First-principles data

tetragonal SrBiCoTiO6 in P4mm, tetragonal was studied in HSE06, where its calculated smallest direct gap equals 3.24 eV.

Within HSE06, tetragonal La3Si6N11 in P4bm, tetragonal is found to have a calculated smallest direct gap of 4.28 eV and a calculated band gap including spin-orbit coupling of 4.28 eV.